{"formula": "non-crystalline indium-tin-selenium (14 at.% In, 8 at.% Sn and 78 at.% Se)", "xc": "r2SCAN+rVV10", "remark": "a learned potential made the glass", "harmonic specific heat at 500 K [J g⁻¹ K⁻¹]": 0.282, "harmonic specific heat at 600 K [J g⁻¹ K⁻¹]": 0.283}
{"formula": "non-crystalline molybdenum-tungsten-boron (41 at.% Mo, 19 at.% W and 40 at.% B)", "xc": "DFT-r2SCAN", "remark": "a learned potential made the glass", "harmonic specific heat at 500 K [J g⁻¹ K⁻¹]": 0.288, "harmonic specific heat at 600 K [J g⁻¹ K⁻¹]": 0.296}
{"formula": "amorphous iron-titanium-boron (72 at.% Fe, 9 at.% Ti and 19 at.% B)", "xc": "DFT-r2SCAN", "remark": "a learned potential made the glass", "harmonic specific heat at 100 K [J g⁻¹ K⁻¹]": 0.240, "harmonic specific heat at 150 K [J g⁻¹ K⁻¹]": 0.340, "harmonic specific heat at 200 K [J g⁻¹ K⁻¹]": 0.400, "harmonic specific heat at 250 K [J g⁻¹ K⁻¹]": 0.437, "harmonic specific heat at room temperature [J g⁻¹ K⁻¹]": 0.461, "harmonic specific heat at 400 K [J g⁻¹ K⁻¹]": 0.489}
{"formula": "amorphous Sn63Ga27Zn10 oxide", "xc": "r2SCAN+rVV10", "remark": "a learned potential made the glass", "harmonic specific heat at 100 K [J g⁻¹ K⁻¹]": 0.168, "harmonic specific heat at 150 K [J g⁻¹ K⁻¹]": 0.252, "harmonic specific heat at 200 K [J g⁻¹ K⁻¹]": 0.318, "harmonic specific heat at 250 K [J g⁻¹ K⁻¹]": 0.368, "harmonic specific heat at room temperature [J g⁻¹ K⁻¹]": 0.404, "harmonic specific heat at 400 K [J g⁻¹ K⁻¹]": 0.452}
{"formula": "amorphous Zr60Ta40 oxide", "xc": "r2SCAN+rVV10", "remark": "a learned potential made the glass", "harmonic specific heat at 100 K [J g⁻¹ K⁻¹]": 0.147, "harmonic specific heat at 150 K [J g⁻¹ K⁻¹]": 0.226, "harmonic specific heat at 200 K [J g⁻¹ K⁻¹]": 0.287, "harmonic specific heat at 250 K [J g⁻¹ K⁻¹]": 0.334, "harmonic specific heat at room temperature [J g⁻¹ K⁻¹]": 0.368, "harmonic specific heat at 400 K [J g⁻¹ K⁻¹]": 0.411}
{"formula": "amorphous Si62Ca38 oxynitride with 22% N", "xc": "r2SCAN+rVV10", "remark": "a learned potential made the glass", "harmonic specific heat at 500 K [J g⁻¹ K⁻¹]": 0.910, "harmonic specific heat at 600 K [J g⁻¹ K⁻¹]": 0.960}
{"formula": "non-crystalline Si23.4Ba14.9O61.7", "xc": "r2SCAN+rVV10", "remark": "a learned potential made the glass", "harmonic specific heat at 100 K [J g⁻¹ K⁻¹]": 0.217, "harmonic specific heat at 150 K [J g⁻¹ K⁻¹]": 0.299, "harmonic specific heat at 200 K [J g⁻¹ K⁻¹]": 0.364, "harmonic specific heat at 250 K [J g⁻¹ K⁻¹]": 0.416, "harmonic specific heat at room temperature [J g⁻¹ K⁻¹]": 0.458, "harmonic specific heat at 400 K [J g⁻¹ K⁻¹]": 0.521}
{"formula": "non-crystalline Ta22.6La8.4O69", "xc": "r2SCAN+rVV10", "remark": "a learned potential made the glass", "harmonic specific heat at 500 K [J g⁻¹ K⁻¹]": 0.349, "harmonic specific heat at 600 K [J g⁻¹ K⁻¹]": 0.360}
{"formula": "non-crystalline Si19.3Zr7.9B7.3O65.5", "xc": "r2SCAN+rVV10", "remark": "a learned potential made the glass", "harmonic specific heat at 500 K [J g⁻¹ K⁻¹]": 0.824, "harmonic specific heat at 600 K [J g⁻¹ K⁻¹]": 0.876}
{"formula": "non-crystalline Hf20.1Al15.8O64", "xc": "r2SCAN+rVV10", "remark": "a learned potential made the glass", "harmonic specific heat at 500 K [J g⁻¹ K⁻¹]": 0.429, "harmonic specific heat at 600 K [J g⁻¹ K⁻¹]": 0.447}
{"formula": "non-crystalline Ti23.5Ta6.8Lu2.3O67.4", "xc": "r2SCAN+rVV10", "remark": "a learned potential made the glass", "harmonic specific heat at 500 K [J g⁻¹ K⁻¹]": 0.571, "harmonic specific heat at 600 K [J g⁻¹ K⁻¹]": 0.592}
{"formula": "non-crystalline tungsten-yttrium-nitrogen (72 at.% W, 15 at.% Y and 13 at.% N)", "xc": "DFT-r2SCAN", "remark": "a learned potential made the glass; the alloy has partly unmixed", "harmonic specific heat at 500 K [J g⁻¹ K⁻¹]": 0.164, "harmonic specific heat at 600 K [J g⁻¹ K⁻¹]": 0.165}
{"formula": "non-crystalline Si30.4Y8.9Al3O16.2N41.6", "xc": "r2SCAN+rVV10", "remark": "a learned potential made the glass", "harmonic specific heat at 500 K [J g⁻¹ K⁻¹]": 0.778, "harmonic specific heat at 600 K [J g⁻¹ K⁻¹]": 0.827}
{"formula": "amorphous nickel-tantalum-silicon (68 at.% Ni, 5 at.% Ta and 27 at.% Si)", "xc": "DFT-r2SCAN", "remark": "a learned potential made the glass", "harmonic specific heat at 100 K [J g⁻¹ K⁻¹]": 0.217, "harmonic specific heat at 150 K [J g⁻¹ K⁻¹]": 0.301, "harmonic specific heat at 200 K [J g⁻¹ K⁻¹]": 0.349, "harmonic specific heat at 250 K [J g⁻¹ K⁻¹]": 0.377, "harmonic specific heat at room temperature [J g⁻¹ K⁻¹]": 0.395, "harmonic specific heat at 400 K [J g⁻¹ K⁻¹]": 0.414}
{"formula": "amorphous Hf48Nb22La20Ba10 oxide", "xc": "r2SCAN+rVV10", "remark": "a learned potential made the glass", "harmonic specific heat at 100 K [J g⁻¹ K⁻¹]": 0.146, "harmonic specific heat at 150 K [J g⁻¹ K⁻¹]": 0.209, "harmonic specific heat at 200 K [J g⁻¹ K⁻¹]": 0.256, "harmonic specific heat at 250 K [J g⁻¹ K⁻¹]": 0.291, "harmonic specific heat at room temperature [J g⁻¹ K⁻¹]": 0.316, "harmonic specific heat at 400 K [J g⁻¹ K⁻¹]": 0.349}
{"formula": "non-crystalline Hf11.8Si8.6Nb7.6Y4.9O67.1", "xc": "r2SCAN+rVV10", "remark": "a learned potential made the glass", "harmonic specific heat at 100 K [J g⁻¹ K⁻¹]": 0.158, "harmonic specific heat at 150 K [J g⁻¹ K⁻¹]": 0.239, "harmonic specific heat at 200 K [J g⁻¹ K⁻¹]": 0.302, "harmonic specific heat at 250 K [J g⁻¹ K⁻¹]": 0.351, "harmonic specific heat at room temperature [J g⁻¹ K⁻¹]": 0.388, "harmonic specific heat at 400 K [J g⁻¹ K⁻¹]": 0.439}